{"formula": "L12 TaRh3", "xc": "AM05", "remark": "doubtful: it includes the strain energy of another functional's geometry", "formation enthalpy [eV per atom]": -0.61}
{"formula": "Br6 Cs2 Th1", "sg": "Fm-3m", "xc": "r2SCAN+rVV10", "energy separation between the two highest valence bands [eV]": 0.00}
{"formula": "Ba3 O24 Ru8", "sg": "P2/m", "xc": "r2SCAN", "volume per atom [A^3/atom]": 15.3}
{"formula": "rutile SnO2", "case": "(Ga_Sn–N_O) defect complex", "xc": "r2SCAN", "metastable transition level ε(+2/+1) measured from the VBM [eV]": 0.75, "metastable transition level ε(+1/0) measured from the VBM [eV]": 0.80, "metastable transition level ε(0/−1) measured from the VBM [eV]": 0.31}
{"formula": "Li2 Pd3 Zn1", "sg": "P4/mmm", "xc": "N12", "lowest optical phonon frequency at Γ (imaginary shown as negative) [cm^-1]": 86.55}
{"formula": "LaTiAs2", "sg": "P21/m", "xc": "r2SCAN+rVV10", "theoretical density [g/cm3]": 5.73, "signed distance to the hull of all other phases (positive above) [meV atom⁻¹]": 282, "E_coh per atom [eV per atom]": 4.99, "total density of states (TDOS) at EF [per eV per atom]": 0.41}
{"formula": "K3BAs2", "sg": "C2/c", "xc": "PBEsol", "volume per atom [A^3/atom]": 30.2}
{"formula": "Bi1 Ga1 La4 O1", "sg": "Cmcm", "xc": "r2SCAN+rVV10", "density of states at the Fermi level [per eV per atom]": 0.65}
{"formula": "BaSiF6", "sg": "R-3m", "case": "Cr on Si's site", "xc": "r2SCAN with HSE06 band edges", "FWHM at 300 K of the luminescence from electron capture by a centre of charge 0 [eV]": 0.77}
{"formula": "CaSnF6", "sg": "Fm-3m", "xc": "r2SCAN+rVV10", "formation enthalpy [eV per atom]": -3.34}
{"formula": "Hf3ZrPd2", "sg": "P4mm", "xc": "r2SCAN", "volume per atom [A^3/atom]": 19.4}
{"formula": "Ga1 O6 Sr2 Ta1", "sg": "I4/m", "xc": "r2SCAN", "pressure coefficient of the highest-frequency mode [cm-1/GPa]": 6.0, "γi of the highest-frequency mode": 1.27, "minimum mode Grüneisen parameter for frequencies at or above 50 cm-1": 0.74, "bulk modulus (K) [GPa]": 180}
{"formula": "Ni1 O6 Os1 Tl2", "sg": "Fm-3m", "case": "point defect V_Tl^{×}, simulation box of 40 atoms", "xc": "PBEsol", "remark": "not the ground state; doubtful: the moment doesn't fit the electron count, so bands are partly filled on this k-mesh", "total spin magnetic moment of the cell [μB]": 8.407, "largest local magnetic moment (spin contribution) [μB]": 1.623}
{"formula": "ScPd4Pt", "sg": "Cmmm", "xc": "r2SCAN", "remark": "metallic, and in good metals electrons carry most of the heat", "bulk modulus divided by modulus of rigidity": 2.93, "speed of longitudinal sound waves [km/s]": 4.66, "transverse sound velocity [km/s]": 2.26, "vm [km/s]": 2.54, "Debye temperature (ΘD) [K]": 303, "κph,min [W/(m·K)]": 0.82}
{"formula": "P3 Sc1 Sr3", "sg": "P2_1/c", "case": "point defect Zr_Sc", "xc": "r2SCAN+rVV10 with HSE06 band edges", "free-to-bound emission linewidth at 300 K (hole capture in charge state 0) [eV]": 0.28}
{"formula": "C3 Cl2 O3 Os1", "sg": "C2/m", "xc": "HSE06", "calculated band gap [eV]": 4.03}